Calculated properties

Within r2SCAN+rVV10, the (01-1) surface of C18H10N4O4Zn (P-1) (ending in H (out of OH) over H (out of ZnCH), C, C, H, half a plane of C, N, ZnC (out of ZnCH), C, O (out of OH) and N, from the bulk band edges) is found to have a surface electron affinity (EA) of 3.25 eV.
The (11$\bar{2}$0) surface of La1 O6 Ru1 Sb1 (P312) (film 10.5 angstroms in thickness) was studied in N12, where its surface electron affinity (EA) equals 4.64 eV.
The (10$\bar{1}$2) surface of As2 Ca1 Mg2 (P$\bar{3}$m1) (terminated by a half layer of Ca over Mg, from the bulk band edges) was studied in DFT-HSE06, where its surface electron affinity (EA) equals 1.82 eV.
The (100) surface of aluminum fluoride (AlF$_{3}$) (Pm$\bar{3}$m) (terminated by a half layer of F over AlF$_{2}$, from the bulk band edges) was studied in DFT-r2SCAN, where its surface electron affinity (EA) equals 3.45 eV.
The (11-20) surface of In2Ga2P3As (P3m1) (4.0 Å film) was studied in HISS, where its surface electron affinity (EA) equals 3.48 eV.
Within DFT-HSE06, a nanosheet of Pb1 S2 Sn1 (P2$_{1}$/c) (number of layers: 1) is found to have a surface electron affinity (EA) of 2.56 eV.
Within DFT-HSE06, the (001) surface of vanadium pentafluoride (VF$_{5}$) (Pnma) (terminated by a half layer of F over F, from the bulk band edges) is found to have a surface electron affinity (EA) of 7.24 eV.
Within DFT-r2SCAN, the (11$\bar{2}$0) surface of delafossite silver gallium oxide (R$\bar{3}$m) (terminated by AgGaO$_{2}$ over AgGaO$_{2}$, from the bulk band edges) is found to have a surface electron affinity (EA) of 4.34 eV.